Computed values

Ni7Ti (space group P-6m2) by MS-B86bl => magnetic moment 2.29 μB/formula unit
Fe8Pd (space group I4/mmm) by DFT-PBEsol (remark: another spin order may be lower) => magnetic moment 20.19 μB/formula unit
In2HgCu2S5 (space group Cm) by DFT-HSE06 => magnetic moment 0.00 μB/formula unit
AlPtCoMn (space group F-43m) by DFT-PBEsol => magnetic moment 5.0 μB/formula unit
YCr(BO3)2 (space group R-3) by DFT-HSE06 (remark: the magnetic order is undecided) => magnetic moment 0.00 μB/formula unit
ZnCdAgHo (space group F-43m) by DFT-r2SCAN (remark: 4f moments left out) => magnetic moment 0.00 μB/formula unit
Ga2Ag13 (space group P-1) by r2SCAN+rVV10 => magnetic moment 0.00 μB/formula unit
Au3Ti3C2 (space group R-3m) by DFT-r2SCAN => magnetic moment 0.00 μB/formula unit